DFT results

compound; theory; remark; total energy with respect to the P63/mmc structure [meV atom⁻¹]
cubic NbN; DFT (PBE); doubtful: it includes the strain energy of another functional's geometry; 155.0